Computed values

Q: What does PBE give for hexagonal In1 Se2 Te2 V1 (P-6m2, #187) (remark: another spin order may be lower)?
A: The net moment per formula unit is 1.20 μB.

Task: estimate the r2SCAN+rVV10 result for tetragonal Bi4 Te5 (P4/mmm, #123).
Answer: net moment per formula unit 0.00 μB

Task: estimate the r2SCAN+U+rVV10 result for monoclinic Br6 Ga2 Mn1 (C2/c, #15).
Answer: net moment per formula unit 0.00 μB

Task: estimate the r2SCAN result for orthorhombic B1 W3 (Cmcm, #63).
Answer: net moment per formula unit 0.00 μB

Task: estimate the WC result for tetragonal Co1 Mn1 Ni6 (P4/mmm, #123).
Answer: net moment per formula unit 8.98 μB

Task: estimate the WC result for tetragonal Fe2 Mn5 Ni3 (P4/mmm, #123) (remark: another spin order may be lower).
Answer: net moment per formula unit 19.32 μB

Task: estimate the r2SCAN result for antiperovskite Lu3AlC (Pm-3m).
Answer: net moment per formula unit 0.00 μB

Task: estimate the PBEsol result for tetragonal Ag1 Al1 Ni2 O4 (I-42m, #121) (remark: another spin order may be lower).
Answer: net moment per formula unit 4.0 μB

Task: estimate the r2SCAN result for V2O5 (P4).
Answer: net moment per formula unit 0.00 μB

Task: estimate the PBEsol result for tetragonal Cu1 Dy1 O1 Se1 (P4/nmm, #129) (remark: other calculations of this phase find no net moment).
Answer: net moment per formula unit 4.99 μB

Q: What does PBEsol+SOC give for trigonal Mn1 O6 Se1 Sr1 (P312, #149) (remark: other calculations of this phase find no net moment)?
A: The net moment per formula unit is 3.00 μB.

Task: estimate the PBEsol result for tetragonal La1 N2 Sm1 (P4/mmm, #123) (remark: another spin order may be lower).
Answer: net moment per formula unit 5.03 μB

Q: What does r2SCAN+rVV10 give for tetragonal Bi2 Cu1 La1 (P4/nmm, #129)?
A: The net moment per formula unit is 0.00 μB.

Task: estimate the r2SCAN result for orthorhombic Cu2 O5 Sr2 V1 (Immm, #71).
Answer: net moment per formula unit 0.02 μB

Task: estimate the PBEsol result for hexagonal Ge1 Ni1 Pd1 (P63/mmc, #194).
Answer: net moment per formula unit 0.00 μB

Q: What does PBEsol+SOC give for WCo2 (Fd-3m) (remark: another spin order may be lower)?
A: The net moment per formula unit is 0.86 μB.

Task: estimate the r2SCAN result for ZnAlON (Pmn21).
Answer: net moment per formula unit 0.00 μB

Task: estimate the r2SCAN result for orthorhombic nickel monophosphide (NiP) (Pbca, #61).
Answer: net moment per formula unit 0.00 μB

Q: What does r2SCAN+rVV10 give for cubic Ir1 Sb1 Te1 (P213, #198)?
A: The net moment per formula unit is 0.00 μB.

Task: estimate the r2SCAN result for tetragonal Co1 Ni1 Rh4 Zn6 (I4/mmm, #139) (remark: another spin order may be lower).
Answer: net moment per formula unit 1.61 μB

Q: What does r2SCAN give for monoclinic Al1 Mg1 N3 Sr2 (Pc, #7)?
A: The net moment per formula unit is 0.00 μB.

Q: What does r2SCAN+U give for triclinic Mg9 O24 V10 (P-1, #2)?
A: The net moment per formula unit is 0.00 μB.

Task: estimate the r2SCAN result for orthorhombic Mn2 Na3 Ni1 P3 (Pmmn, #59).
Answer: net moment per formula unit 0.00 μB

Task: estimate the r2SCAN result for YCo4Ni (P6/mmm).
Answer: net moment per formula unit 6.80 μB

Task: estimate the HSE06 result for beta-NiMn.
Answer: net moment per formula unit 5.0 μB

Q: What does r2SCAN give for Sn5O8 (P42/m)?
A: The net moment per formula unit is 0.00 μB.

Task: estimate the r2SCAN+rVV10 result for monoclinic Mo1 Pt2 Se6 (C2/m, #12) (remark: another spin order may be lower).
Answer: net moment per formula unit 2.00 μB

Q: What does r2SCAN give for monoclinic iron orthoniobate (FeNbO4) (C2/m, #12)?
A: The net moment per formula unit is 0.00 μB.

Q: What does rVV10 give for triclinic C6H14CuN4O12 (P-1, #2)?
A: The net moment per formula unit is 1.00 μB.

Q: What does MGGAC give for NdCu2BiO2Se2 (P4mm) (remark: another spin order may be lower)?
A: The net moment per formula unit is 3.01 μB.

Task: estimate the r2SCAN+rVV10 result for RbSc5Te8 (C2/m).
Answer: net moment per formula unit 0.00 μB

Task: estimate the r2SCAN result for Nb2Fe3Co (P63/mmc).
Answer: net moment per formula unit 8.88 μB